Computed values

Compound & Symmetry & Method & Remark & Mixing energy relative to SrS and BaS in the Fm$\bar{3}$m structure [meV atom⁻¹] \\
\hline
Sr$_{3}$BaS$_{4}$ & Pm$\bar{3}$m, No. 221 & LDA & doubtful: it includes the strain energy of another functional's geometry & 29.10 \\